First-principles data

According to r2SCAN+rVV10, the (10-10) surface of KTaSe3 (P63/mmc) has an electron work function of 4.7 eV.
At the DFT-r2SCAN level, the (011) facet of BFeMn (No. 12) shows an electron work function of 4.8 eV.
According to DFT-PBEsol, the (110) facet of CoPt$_4$Zn (No. 123) (3.9 Å slab) has an electron work function of 5.4 eV.
According to DFT-r2SCAN, the (001) facet of LaSn$_2$ (No. 65) (La$_2$Sn-terminated, with 3 Sn beneath) has an electron work function of 3.0 eV.